Calculated properties

## SiO₂(amorphous)/HfO₂(largely crystalline) with a layer of 50% Be–50% Tm mixed oxide
DFT (r2SCAN) results
remark: a learned potential made the glass
threshold voltage shift ΔV_th: -0.060 V
thickness added by the inserted layer: 1.783 angstrom
per-cation energy referenced to the corresponding crystalline oxide: 0.303 eV

## a-SiO₂/a-HfO₂ (oxide layer: 75% Ba + 25% Sc)
DFT (r2SCAN) results
remark: a learned potential made the glass
threshold voltage shift ΔV_th: -1.13 V
thickness added by the inserted layer: 2.88 angstrom
per-cation energy referenced to the corresponding crystalline oxide: -1.11 eV